Task: estimate the derived from Berry phases for the Born charges (r²SCAN+U) result for fingerite (Cu11V6O26).
Answer: maximum principal value of the vanadium Born effective charge tensor 4.85 e